r2SCAN+rVV10 run on CaO2(001) on a ZnP2(001) substrate finished: work of separation = 1.29 J/m², shortest distance across = 1.54 Å, interface dipole = -0.70 eV
r2SCAN+rVV10 run on BaO2(001) on an Ag2BaS2(0001) substrate, fit 3 finished: work of separation = 0.638 J/m², shortest distance across = 2.39 Å, interface dipole = -0.742 eV
r2SCAN+rVV10 run on CuAu(101)/LiTaO3(10−10) (lithium niobate type) (remark: this method failed a lab check: a work of adhesion's change between two substrates) finished: work of separation = 0.73 J/m², work of adhesion (at most twice the metal's surface energy) = 0.73 J/m², contact angle = 119 degrees
r2SCAN+rVV10 run on I4/mcm W5Si3(110) on Fm-3m BaF2(110) (remark: this method failed a lab check: work of separation) finished: work of separation = 0.846 J/m²
r2SCAN+rVV10 run on Hf3Si2(100) on a BaMg2Bi2(0001) substrate (remark: this method failed a lab check: work of separation) finished: work of separation = 1.80 J/m²
r2SCAN+rVV10 run on rhombohedral GeTe(11-20) on a SrIn2P2(0001) substrate finished: work of separation = 1.24 J/m², shortest distance across = 2.68 Å
r2SCAN+rVV10 run on LiOH(001) on a ScAlN2(010) [wurtzite (10-10)] substrate finished: work of separation = 1.94 J/m², shortest distance across = 1.03 Å, interface dipole = -0.289 eV
r2SCAN+rVV10 run on WSe2(0001) on a MgF2(101) substrate finished: work of separation = 0.28 J/m², shortest distance across = 3.11 Å, interface dipole = 0.00 eV
r2SCAN+rVV10 run on hexagonal La(0001) on a Pt3Si(11-1) substrate finished: work of separation = 3.70 J/m², shortest distance across = 2.75 Å, contact potential = -1.99 eV
r2SCAN+rVV10 run on TbZn(110) on an InGaP2(100) [zincblende (110)] substrate (remark: this method failed a lab check: work of separation) finished: work of separation = 2.01 J/m²
r2SCAN+rVV10 run on Ta4AlC3(0001) on a Fe4N(111) substrate finished: work of separation = 5.19 J/m², shortest distance across = 2.18 Å, contact potential = -0.73 eV
r2SCAN+rVV10 run on Nb2O5(100) on an InGaO3(0001) substrate finished: work of separation = 1.42 J/m², shortest distance across = 1.87 Å, interface dipole = 0.652 eV
r2SCAN+rVV10 run on Mg(0001) on a Ta2B(001) substrate finished: work of separation = 2.51 J/m², shortest distance across = 2.89 Å, contact potential = -1.16 eV
r2SCAN+rVV10 run on FeNi3(111) on a Hf2S(0001) substrate finished: work of separation = 4.64 J/m², shortest distance across = 2.42 Å, contact potential = 0.524 eV
r2SCAN+rVV10 run on ZnGeAs2(110) on a tetragonal BaTiO3(110) substrate finished: work of separation = 1.09 J/m², shortest distance across = 1.87 Å, interface dipole = 1.65 eV
r2SCAN+rVV10 run on CsF(100) on a Na2HgO2(001) substrate finished: work of separation = 0.306 J/m², shortest distance across = 2.43 Å, interface dipole = -0.335 eV
r2SCAN+rVV10 run on Ca(111) on NbC(001) (rock salt structure) finished: work of separation = 1.89 J/m², work of adhesion (at most twice the metal's surface energy) = 1.12 J/m², contact angle = 0 degrees, spacing = 2.38 Å
r2SCAN+rVV10 run on Al(111) on a Ta2AlC(0001) substrate finished: work of separation = 4.00 J/m², shortest distance across = 2.63 Å, contact potential = -1.03 eV
r2SCAN+rVV10 run on Re(0001)/LiCl(001) (rock salt type) (remark: this method failed a lab check: a work of adhesion's change between two substrates) finished: work of separation = 0.45 J/m², work of adhesion (at most twice the metal's surface energy) = 0.45 J/m², contact angle = 149 degrees
r2SCAN+rVV10 run on Pd(100) on a LaMg(100) substrate finished: work of separation = 4.16 J/m², shortest distance across = 2.77 Å, contact potential = 2.64 eV
r2SCAN+rVV10 run on ZnSe(111)A on a trigonal La2O3(0001) substrate finished: work of separation = 1.13 J/m², shortest distance across = 2.04 Å, interface dipole = 1.14 eV
r2SCAN+rVV10 run on P63/mmc Pr(0001) on I41/a CaWO4(112) (remark: this method failed a lab check: work of separation) finished: work of separation = 1.64 J/m²
r2SCAN+rVV10 run on NdCd(100) on a HfSiO4(101) substrate (remark: this method failed a lab check: work of separation) finished: work of separation = 1.86 J/m²